1. Zr2Mo2C3 in C2/m: r2SCAN meta-GGA phonon energy at 50% accumulation of the 77 K electrical resistivity 19 meV
2. CaAg2Ge2 in I4/mmm: r2SCAN meta-GGA phonon energy at 50% accumulation of the 77 K electrical resistivity 10 meV
3. orthorhombic LaSn in Cmcm, No. 63: PBEsol + spin-orbit coupling phonon energy at 50% accumulation of the 77 K electrical resistivity 10 meV
4. WRu3 in P63/mmc: r2SCAN meta-GGA phonon energy at 50% accumulation of the 77 K electrical resistivity 16 meV